Simulation summary

formula, space group, method, result
CsRbK2Au2Bi2, Pm, mBEEF, unit cell volume 325.5 Å³; number of atoms in the cell 8; volume per atom 40.69 Å³
TlBi2O6, P-31m, DFT-r2SCAN, unit cell volume (Z = 1) 131.4 Å³
Na6O2ClBr, Cmmm, DFT-PBEsol, unit cell volume 368.3 Å³; number of atoms in the cell 20
MnPtCoSn, F-43m, DFT-PBEsol, unit cell volume 235.8 Å³; number of atoms in the cell 16
Ba2CaNb3O9, Cmmm, DFT-PBEsol, unit cell volume (Z = 2) 396.4 Å³
Ti2ZnIn, P4/mmm, r2SCAN+rVV10, unit cell volume (4 atoms) 67.49 Å³; volume per atom 16.87 Å³
Mo4Sn3PbO16, R3, DFT-r2SCAN, "unit cell volume (hexagonal axes, 72 atoms) 1187 Å³"
Mg2Ir3Zn3, Amm2, DFT-r2SCAN, unit cell volume 237.7 Å³; number of formula units Z 2
VO, Pm-3m, r2SCAN+U+rVV10, unit cell volume (Z = 3) 62.88 Å³
CuIn3P2S2, P-4m2, DFT-r2SCAN, unit cell volume (Z = 1) 187.8 Å³; volume per atom 23.47 Å³
Hf2V2CN2, Imm2, DFT (LDA), unit cell volume 158.1 Å³; number of formula units Z 2
In3AlP4, I-42m, DFT-r2SCAN, unit cell volume 388.7 Å³; number of formula units Z 2
In2Te3, R-3m, PBE+D3(BJ), "unit cell volume (hexagonal axes, Z = 3) 447.3 Å³"
W9Re2N18, P-62m, DFT-r2SCAN, unit cell volume (29 atoms) 300.4 Å³; volume per atom 10.36 Å³
ScH2(BH4), Ibam, r2SCAN+D4, unit cell volume 227.5 Å³; number of atoms in the cell 32
Ca2AgGa7, P4mm, DFT-r2SCAN, unit cell volume 198.2 Å³; number of formula units Z 1
LiTeBr4, P-1, r2SCAN+rVV10, unit cell volume 721.7 Å³; number of formula units Z 4
TiMn3O6, R3, DFT-PBEsol, unit cell volume (hexagonal axes) 301.2 Å³; number of atoms in the cell 30
HfZrTi4N6, Cm, MACE-MPA-0 (machine-learned potential), unit cell volume 251.6 Å³; number of atoms in the cell 24
antifluorite Na2O, -, DFT (LDA), unit cell volume 159.4 Å³; number of atoms in the cell 12
Cs3SbBr6, Fm-3m, DFT (LDA), unit cell volume (Z = 4) 1724 Å³
Mg3Cd4HgS8, Pm, DFT (LDA), unit cell volume 373.3 Å³; number of formula units Z 1
LiC6, Cmmm, DFT-r2SCAN, unit cell volume (Z = 2) 115.4 Å³
Ca2RuTaO6, C2/m, MACE-MPA-0 (machine-learned potential), unit cell volume 245.3 Å³; number of atoms in the cell 20
Ga2AlNAs2, I-4m2, SOGGA11, unit cell volume (12 atoms) 220.3 Å³
CdHgSe2, P3m1, DFT-PBE, unit cell volume (4 atoms) 121.3 Å³; volume per atom 30.33 Å³
ScTaO4, Cmmm, MACE-MPA-0+D3(BJ) (machine-learned potential), unit cell volume 143.6 Å³; number of atoms in the cell 12
CaHfPb2O6, P4mm, SCAN, unit cell volume (Z = 1) 145.8 Å³
Fe7Ni5, P4/mmm, DFT-r2SCAN, unit cell volume (12 atoms) 135.5 Å³
Hf2V3W, R-3m, DFT-r2SCAN, "unit cell volume (hexagonal axes, 18 atoms) 300.2 Å³; volume per atom 16.68 Å³"
Sr2CuRuFe2Si4, C222, MACE-MPA-0 (machine-learned potential), unit cell volume 353.7 Å³; number of atoms in the cell 20; volume per atom 17.68 Å³
Ga2Al3As3Sb2, I-4m2, PET-OMat-S+D3(BJ) (machine-learned potential), unit cell volume (20 atoms) 506.3 Å³